Crystal, Symmetry, Case, Functional, Remark, Result
SbSiTe3, #148, "Br(Te) defect, optimal growth conditions for forming the defect", r2SCAN+rVV10 with HSE06 band edges, -, formation energy with Fermi level at valence band top (charge +1) 0.38 eV; formation energy with Fermi level at valence band top (charge -1) 1.91 eV
CaB4S7, #31, "Vac(S) defect, Wyckoff site 4b, x = 0.12, y = 0.33, z = 0.47, growth conditions minimizing the defect formation energy", r2SCAN with HSE06 band edges, further charges may be stable, formation energy with Fermi level at valence band top (charge +2) -1.34 eV; formation energy with Fermi level at valence band top (charge +1) 0.90 eV; formation energy with Fermi level at valence band top (charge 0) 2.90 eV; formation energy with Fermi level at valence band top (charge -1) 5.16 eV; formation energy with Fermi level at valence band top (charge -2) 7.79 eV
TiSiO4, #216, "Al(Si) defect, optimal growth conditions for forming the defect", r2SCAN with HSE06 band edges, further charges may be stable, formation energy with Fermi level at valence band top (charge 0) 1.92 eV; formation energy with Fermi level at valence band top (charge -1) 3.67 eV
BiTeI, #11, "Te(Bi) defect, in equilibrium with the host's decomposition products", r2SCAN+rVV10 with HSE06 band edges, -, formation energy with Fermi level at valence band top (charge +1) 0.90 eV; formation energy with Fermi level at valence band top (charge -1) 3.17 eV; formation energy with Fermi level at valence band top (charge -2) 4.73 eV; formation energy with Fermi level at valence band top (charge -3) 6.24 eV
double perovskite TaScBa2O6, -, "F(O) defect, optimal growth conditions for forming the defect", r2SCAN with HSE06 band edges, further charges may be stable, formation energy with Fermi level at valence band top (charge +1) -3.29 eV; formation energy with Fermi level at valence band top (charge 0) 1.36 eV
Al2CuAgS4, #121, "Ag(Cu) defect, optimal growth conditions for forming the defect", r2SCAN with HSE06 band edges, -, formation energy with Fermi level at valence band top (charge 0) 0.19 eV; formation energy with Fermi level at valence band top (charge -1) 3.56 eV
ordered Ga1.75Al0.25O3, #2, "Vac(Ga) defect, 2i site at (0.09, 0.09, 0.7), under the growth conditions most favorable for the defect", r2SCAN with HSE06 band edges, -, formation energy with Fermi level at valence band top (charge +3) 2.82 eV; formation energy with Fermi level at valence band top (charge +2) 3.40 eV; formation energy with Fermi level at valence band top (charge +1) 4.43 eV; formation energy with Fermi level at valence band top (charge -2) 8.96 eV; formation energy with Fermi level at valence band top (charge -3) 11.27 eV
beta-Ca2SiO4, #14, "As(Si) defect, optimal growth conditions for forming the defect", r2SCAN with HSE06 band edges, -, formation energy with Fermi level at valence band top (charge +1) -2.50 eV; formation energy with Fermi level at valence band top (charge 0) 1.79 eV; formation energy with Fermi level at valence band top (charge -1) 5.15 eV